According to r2SCAN on a learned potential's paths, diffusion of interstitial copper in stannite CoCu2SiS4 (ion charge: 1, path: the easiest) has a diffusion barrier of 0.22 eV. At the HSE06+D3(BJ) level, HfSeTe (P3m1, No. 156) (at 6 GPa) shows a calculated band gap of 0.00 eV. According to r2SCAN meta-GGA, CrV5 (Cmmm, No. 65) has an unscreened Drude plasma frequency ħω_p of 6.26 eV, a minimum unscreened plasma energy over polarizations of 5.87 eV, a lowest plasmon energy of 10.53 eV, a solar absorptance of an opaque sample of 37 %, a luminous transmittance of a 10 nm thick film of 18 % and a width of the hyperbolic frequency range of 0.00 eV. According to r2SCAN+rVV10, melt-quenched amorphous germanium-antimony-tellurium (7 at.% Ge, 25 at.% Sb and 68 at.% Te) (remark: a learned potential made the glass; this method failed its lab check; its conductivities tend to be low) has an Allen-Feldman thermal conductivity at 300 K of 0.156 W/(m·K) and a coefficient of thermal diffusivity at 300 K of 0.135 mm²/s. According to r2SCAN meta-GGA, Zr3ZnN (Cmcm) has a ρλ along the worst axis of 51.0 ×10⁻¹⁶ Ω m². At the HSE06 hybrid DFT level, Zn5CdSTe3Se2 (Pm, No. 6) shows a heat of formation of -0.70 eV per atom. According to DFT (PBEsol), ZnCaSrS3 (C2/c, No. 15) has a calculated band gap of 2.02 eV. At the r2SCAN meta-GGA level, RbK3Na2Sb2 (P3m1) shows a mean atomic volume of 38.6 Å^3/atom. At the r2SCAN+rVV10 level, Ir3Ge7(110) [Im-3m]/CoSi(110) [P213] shows a work of separation (WoS) of 2.52 J/m^2, a shortest nearest-neighbor distance across the interface of 2.27 Å and a contact potential across the interface of -0.31 eV. According to the bands' velocities (r2SCAN, with PBEsol's spin-orbit correction), Al5Hf2Si (P-4m2, No. 115) (spin-orbit: if heavy) has a r2SCAN plasma frequency of 3.60 eV. At the r2SCAN meta-GGA level, YScAg2Sn2 (P3m1) shows a N(E_F) of 0.15 per eV per atom. At the r2SCAN+rVV10 level, Nb3Te4 (P63/m, No. 176) shows an orbital-resolved DOS at E_F for Nb 4d (eV⁻¹ per Nb atom) of 0.80, an orbital-resolved DOS at E_F for Te 5s (eV⁻¹ per Te atom) of 0.006 and an orbital-resolved DOS at E_F for Te 5p (eV⁻¹ per Te atom) of 0.21. At the r2SCAN meta-GGA level, NaAtO3 (Pnma, No. 62) shows a mean atomic volume of 14.1 Å^3/atom. According to r2SCAN meta-GGA, ZnAg3Ba4 (Pmm2, No. 25) has a width of the hyperbolic frequency range of 0.00 eV and an absorptive part ε_2 of the interband dielectric function averaged from 800 to 2500 nm of 30. According to r2SCAN meta-GGA, famatinite (Cu3SbS4) (+1.6% biaxial strain in the (100) plane) has a unit-cell parameter c of 10.91 Å, a density of 4.670 g/cm3, a mean distance to the closest neighbouring atom of 2.315 Å, a shortest bond length from Sb to its first coordination sphere of 2.447 Å, a distance from antimony to the furthest atom in its first coordination sphere of 2.447 Å and a strain component in the direction normal to (100) of -2.013 %. Measurements on unstrained Cu3SbS4 (famatinite, I-42m) find a = 5.38, c = 10.76 Å and a density of 4.66 g/cm³ (calculated from X-ray cell). According to optB88-vdW, LuO2 (C2/m) has a calculated band gap of 4.06 eV.